First-principles data

AgCuMgSiTe<sub>4</sub> (space group I-4); r2SCAN+rVV10; volume of the conventional unit cell: 464.0 Å³; number of formula units Z: 2; volume per atom: 29.00 Å³